| Formula | Symmetry | Functional | Remark | Result |
|---|---|---|---|---|
| LaPdBi | F-43m | r²SCAN+rVV10 and r²SCAN | signs depend on the cell's orientation | piezoelectric stress constant (e14) 0.18 C/m² |
| Ca6In5Ga | Cmmm | r2SCAN | - | width of the hyperbolic region 0.00 eV; average interband ε₂ between 800 and 2500 nm 13 |